DFT results

formula; symmetry; theory; remark; result
Hf2GaC; #194; r²SCAN; -; "unit cell volume (8 atoms) 129.7 Å³; volume per atom 16.21 Å³"
calcium tantalum oxynitride; #36; r²SCAN; -; unit cell volume (20 atoms) 239.8 Å³
Nb8Mo6O7; #123; HSEsol; -; "unit cell volume 274.3 Å³; number of formula units Z 1"
MnFe2B4; #71; r²SCAN; -; "unit cell volume 110.9 Å³; number of formula units Z 2"
KBaBi; #189; r²SCAN+rVV10; -; unit cell volume (9 atoms) 377.8 Å³
ZrTiNbAu; P4mm; r²SCAN; -; unit cell volume (4 atoms) 74.02 Å³
CaPtSe3; #194; MACE-MPA-0 (machine-learned potential); doubtful: it relaxed to a cell whose proportions differ from the given one's by over 8%; "unit cell volume 246.8 Å³; number of atoms in the cell 10"
Nd2Ti2O5S2; I4/mmm; r²SCAN; -; "unit cell volume 345.0 Å³; number of formula units Z 2"
TaRh; Pmma; HISS; -; "unit cell volume (Z = 2) 62.13 Å³; volume per atom 15.53 Å³"
GaAlNSb; #25; r²SCAN; -; unit cell volume (Z = 1) 74.16 Å³
zinc-blende tin carbide; -; LDA; -; "unit cell volume 123.8 Å³; number of atoms in the cell 8"
Mg5ZnO6; #157; rigid-ion Morse (force field); -; "unit cell volume 143.9 Å³; number of formula units Z 1"
Li11Nb4O16; #8; r²SCAN; -; "unit cell volume 602.0 Å³; number of formula units Z 2; volume per atom 9.710 Å³"
CuInSnS4; Imma; r²SCAN+rVV10; -; "unit cell volume 575.1 Å³; number of formula units Z 4"
TaRh3Si; #12; r²SCAN; -; "unit cell volume 280.6 Å³; number of atoms in the cell 20; volume per atom 14.03 Å³"
chalcostibite copper antimony disulfide; -; r²SCAN+rVV10; -; "unit cell volume 328.6 Å³; number of formula units Z 4"
LaMgRh; #62; r²SCAN; -; "unit cell volume 270.7 Å³; number of atoms in the cell 12"
Ba2Pb2Al2O7; #164; HSE; -; "unit cell volume 219.2 Å³; number of formula units Z 1; volume per atom 16.86 Å³"
Re3Fe7Ni2Pd2; #99; GGA-PBEsol; -; unit cell volume (Z = 1) 170.8 Å³
Cs2SeS2; #36; GGA-PBE; -; "unit cell volume 746.4 Å³; number of formula units Z 4; volume per atom 37.32 Å³"
In3Ga2Tl2P7; #160; r²SCAN; -; "unit cell volume (hexagonal axes) 1035 Å³; number of formula units Z 3"
ErTmO2(CN2); #156; r²SCAN; -; "unit cell volume 93.03 Å³; number of atoms in the cell 7"
PbGe7SeTe7; #8; r²SCAN; -; "unit cell volume 917.0 Å³; number of formula units Z 2"
FeRhO3; #161; r²SCAN+U; -; "unit cell volume (hexagonal axes) 311.4 Å³; number of formula units Z 6"
anatase TiO2; I41/amd; GGA-PBEsol; -; unit cell volume (Z = 4) 136.2 Å³
Cu3CdZn2S6; P3m1; MACE-MPA-0 (machine-learned potential); -; "unit cell volume 240.7 Å³; number of formula units Z 1; volume per atom 20.06 Å³"
PtPd6Au2; C2/m; EAM (force field); -; unit cell volume (Z = 2) 273.4 Å³
C13H18F3NO4; #4; r²SCAN+rVV10; -; "unit cell volume 663.8 Å³; number of formula units Z 2"
Nd5Tl4; P63/mcm; GGA-PBE; -; "unit cell volume 555.3 Å³; number of formula units Z 2"
GaAlNAs; #156; GGA-PBE; -; unit cell volume (4 atoms) 68.46 Å³
MgSiO2(TeO3); #2; r²SCAN+rVV10; -; "unit cell volume 206.9 Å³; number of atoms in the cell 16"
RhGe2; #225; PET-OMat-S (machine-learned potential); -; unit cell volume (Z = 4) 210.7 Å³